First-principles data

monetite (dicalcium phosphate) (P1) by r²SCAN (remark: signs depend on the cell's orientation) => piezoelectric constant e31 0.03 C/m2, piezoelectric constant e32 0.12 C/m2, piezoelectric constant e33 0.35 C/m2, piezoelectric constant e34 -0.01 C/m2, piezoelectric constant e35 -0.02 C/m2, piezoelectric constant e36 -0.05 C/m2
Lu2Sc2S4BrCl3 (Fmm2) by optB86b-vdW => electron band mass 1.52 m₀
Zn3Se2Te (I-4m2), P atom occupying a Se lattice site, 1/10 substitution by r2SCAN+D3(BJ)-ATM => computed max. energy gap near E_F 1.648 eV, computed gap between the highest occupied and lowest unoccupied levels 0.000 eV
RhPtGe (F-43m) by RPA@r2SCAN => ΔH_f -0.44 eV per atom
AgAu7Zn2 (I4/mmm) by r²SCAN => interband ε_2 averaged over 800–2500 nm 42
Y3Fe2Co7 (R-3m) by r²SCAN => ⟨q_Bader⟩(Y) 1.54 e, ⟨q_Bader⟩(Fe) -0.09 e, ⟨q_Bader⟩(Co) -0.63 e
Y4N2Te2S (C2/m) by HSE06+SOC => σ/τ in the direction of maximum conductivity at zero doping and T = 900 K 0.0020 ×10¹⁸ per Ω m s, electrical conductivity divided by relaxation time (undoped, second-best conducting axis, 900 K) 0.00038 ×10¹⁸ per Ω m s, smallest principal value of intrinsic σ/τ at 900 K 0.00016 ×10¹⁸ per Ω m s
TiSn7O16 (Immm), O self-interstitial by r2SCAN with HSE06 band edges (remark: further charges may be stable) => (2-/0) charge transition level above the VBM 3.06 eV, (2-/0) charge transition level below the CBM 0.32 eV
InSiS3 (P-31m) by HSE06 => computed electronic band gap 2.11 eV
YSnSi (Cmcm) by rev-vdW-DF2 => crystallographic density D_x 5.71 g/cc, formation energy with respect to competing phases 39 meV atom⁻¹, electronic density of states at the Fermi level N(E_F) 0.43 per eV per atom
BiCuO2 (P21/m), Bi vacancy by r2SCAN+rVV10 with HSE06 band edges (remark: further charges may be stable) => (3-/2-) charge transition level above the VBM 0.54 eV, (3-/2-) charge transition level below the CBM 1.29 eV
MgPt3O6 (Cmmm) by r2SCAN+SOC (remark: The undoped crystal's own electrons and holes change the coefficient by 10 μV/K or more up to 10¹⁹ per cm³ at 600 K and up to 10²⁰ at 900 K, and the second set's often at heavier doping and lower temperature too. Those values hang on the gap, and on giving electrons and holes the same relaxation time. r2SCAN usually makes a gap too narrow. HSE06 gives these bands a gap of 1.21 eV) => undoped a-axis Seebeck coefficient at room temperature -953 μV K⁻¹, undoped a-axis Seebeck coefficient at 600 K -577 μV K⁻¹, undoped a-axis Seebeck coefficient at 900 K -455 μV K⁻¹, intrinsic S_bb(300 K) -922 μV K⁻¹, intrinsic S_bb(600 K) -576 μV K⁻¹, intrinsic S_bb(900 K) -455 μV K⁻¹
NaHf2ZrN4 (R3m) by r²SCAN => compression modulus 162 GPa
YP5 (yttrium pentaphosphide) (P21/m), (120) surface by r²SCAN => surface formation energy 0.83 J/m^2
Fmmm Rb2P3(111) on P-3m1 La2O2Se(01-11) by r2SCAN+rVV10 with HSE06 band edges => valence band discontinuity ΔE_v (positive if higher in Rb2P3) 1.40 eV, conduction band discontinuity ΔE_c (positive if higher in Rb2P3) -0.509 eV
monoclinic CuAl(001) deposited on cubic SrSe(100) by r2SCAN+rVV10 with HSE06 band edges (remark: this method failed a lab check: a barrier's change between two metals on one substrate) => n-SBH 0.95 eV, p-SBH 1.99 eV
bixbyite Al2O3 (Ia-3) by r²SCAN => pressure derivative of the band gap 40.6 meV/GPa, computed band gap volume deformation potential -9.54 eV, computed direct band gap deformation potential ∂E_g,dir/∂ln V -9.19 eV, bulk modulus −V(∂P/∂V) 235 GPa [measured: Al2O3 (R-3c): bulk modulus = 250 GPa (ceramic, hot-pressed, density 3.92 g/cm3, ultrasonic velocity)]
Mn2PdAu3 (Cmmm) by r²SCAN (remark: metallic, and in good metals electrons carry most of the heat) => K/μ 3.52, longitudinal sound velocity v_L 3.70 km/s, transverse wave speed c_T 1.68 km/s, average speed of sound 1.89 km/s, θ_D 222 K, glass limit of κ_lat 0.61 W/mK
Pb2SSe (I41/amd), (110) surface, 6.4 Å film by HISS+SOC (remark: doubtful) => work function Φ 4.93 eV
stannite Cu2ZnSiTe4 (I-42m), Li on Zn's site by r2SCAN+rVV10 with HSE06 band edges => (-/0) charge transition level above the VBM 0.04 eV, (-/0) charge transition level below the CBM 0.99 eV
C16H23NO8 (P1) by r2SCAN+rVV10 => rigidity modulus 5.0 GPa, Young's modulus 13.2 GPa, Poisson's ratio σ 0.32, crystallographic density D_x 1.47 g/cc, bulk modulus −V(∂P/∂V) 11.5 GPa, universal anisotropy 6.0
cubic Laves phase yttrium dialuminide by r²SCAN => imaginary dielectric function ε_2 (interband only) at 3 eV 14, imaginary dielectric function ε_2 (interband only) at 5 eV 6.1
EuAgBi (P63/mmc) by r2SCAN+rVV10 => reflectivity at 450 nm 52 %, reflectivity at 550 nm 54 %, reflectivity at 633 nm 48 %, reflectivity at 650 nm 47 %
Ga2AlAsTe3 (Cm) by r2SCAN+SOC (remark: The undoped crystal's own electrons and holes change the coefficient by 10 μV/K or more up to 10¹⁹ per cm³ at 600 K and up to 10¹⁹ at 900 K, and the second set's often at heavier doping and lower temperature too. Those values, of which some even have their sign reversed, hang on the gap, and on giving electrons and holes the same relaxation time. r2SCAN usually makes a gap too narrow. HSE06 gives these bands a gap of 0.75 eV) => thermopower S (undoped, T = 300 K) -227 μV K⁻¹, thermopower S (undoped, T = 600 K) -158 μV K⁻¹, thermopower S (undoped, T = 900 K) -132 μV K⁻¹